Simulation summary

r²SCAN gives La3PtAl3Ge2 in P-62m a unit-cell volume (9 atoms) of 204.8 Å³ and a volume per atom of 22.75 Å³.
r²SCAN predicts that CaMg5Sb4 in No. 164 has a unit-cell volume (10 atoms) of 273.5 Å³.
PBEsol gives rocksaline MgMoN2 a unit-cell volume (8 atoms) of 76.35 Å³ and a volume per atom of 9.544 Å³.
r²SCAN+U predicts that Ag2NiAlF7 in Imma has a unit-cell volume (Z = 4) of 548.7 Å³.
PET-MAD-S 1.6 (machine-learned potential) predicts that InMgSnZn in No. 156 has a unit-cell volume (Z = 1) of 95.22 Å³.
HSE12 gives PdPtSi4Zr4 in No. 12 a unit-cell volume of 335.6 Å³ and a number of formula units Z of 2.
MACE-MPA-0 (machine-learned potential) gives N4Ru3W in No. 25 a unit-cell volume (8 atoms) of 81.18 Å³.
r²SCAN predicts that ordered HfSn0.5Si0.5 in No. 51 has a unit-cell volume (8 atoms) of 157.3 Å³.
CHGNet 0.3.0 (machine-learned potential) predicts that Al3NiW2 in No. 166 has a unit-cell volume (hexagonal axes, 18 atoms) of 254.2 Å³.
HSE06 gives Cu2HgIn2S5 in C2221 a unit-cell volume (40 atoms) of 894.8 Å³ and a volume per atom of 22.37 Å³.
LDA gives MgMn2O4 in No. 227 a unit-cell volume (56 atoms) of 529.0 Å³.
PBEsol gives LiPd3Pt6 in No. 6 a unit-cell volume of 145.3 Å³ and a number of formula units Z of 1.
SCAN gives V in No. 223 a unit-cell volume (8 atoms) of 106.5 Å³.
PBEsol predicts that AlGaIrRu in No. 99 has a unit-cell volume (4 atoms) of 53.67 Å³.
r²SCAN predicts that cubic GeTe in No. 225 has a unit-cell volume of 212.9 Å³ and a number of atoms in the cell of 8.
LDA gives PtPdGeSi in Pmn21 a unit-cell volume of 121.1 Å³ and a number of formula units Z of 2.